BaPtBi2 (Cmmm) by r2SCAN+rVV10 => PDOS(EF) of barium 5d orbitals per eV per atom of Ba 0.12, PDOS(EF) of platinum 5d orbitals per eV per atom of Pt 0.048, PDOS(EF) of bismuth 6s orbitals per eV per atom of Bi 0.014, PDOS(EF) of bismuth 6p orbitals per eV per atom of Bi 0.16
tetragonal Pt9PdFe2 (P4/mmm) by DFT-r2SCAN => PDOS(EF) of iron 3d orbitals per eV per atom of Fe 0.37, PDOS(EF) of palladium 4d orbitals per eV per atom of Pd 0.63, PDOS(EF) of platinum 5d orbitals per eV per atom of Pt 0.73